Calculated properties

1. Co$_2$Mn$_3$Sn(PO$_4$)$_6$ (space group #1): r2SCAN+U unsigned on-site spin magnetic moment (Co, w/ SOC) 2.64 μ_B, total spin magnetization with SOC 11.00 μB per formula unit
2. La2FeSnO6 (space group R-3): r2SCAN+U unsigned on-site spin magnetic moment (Fe, w/ SOC) 3.48 μ_B
3. PuOBr2 (space group Immm): r2SCAN+rVV10 unsigned on-site spin magnetic moment (Pu, w/ SOC) 3.28 μ_B, total spin magnetization with SOC 3.85 μB per formula unit
4. Na$_3$BiNp$_2$Se$_6$ (space group #12): r2SCAN+rVV10 unsigned on-site spin magnetic moment (Np, w/ SOC) 3.58 μ_B
5. Ag3IrCl2F6 (space group C2/m, #12): DFT-r2SCAN unsigned on-site spin magnetic moment (Ir, w/ SOC) 0.50 μ_B
6. TaCo2Zn (space group Fm-3m): DFT-r2SCAN unsigned on-site spin magnetic moment (Co, w/ SOC) 1.27 μ_B
7. Sr2Pb2Cu2RuO8Cl (space group P4/mmm): r2SCAN+U unsigned on-site spin magnetic moment (Cu, w/ SOC) 0.62 μ_B, unsigned on-site spin magnetic moment (Ru, w/ SOC) 1.41 μ_B
8. Ca$_2$RuOsO$_6$ (space group #11): DFT-r2SCAN unsigned on-site spin magnetic moment (Ru, w/ SOC) 0.88 μ_B, unsigned on-site spin magnetic moment (Os, w/ SOC) 1.11 μ_B, unsigned on-site spin magnetic moment (O, w/ SOC) 0.15 μ_B, total spin magnetization with SOC 3.87 μB per formula unit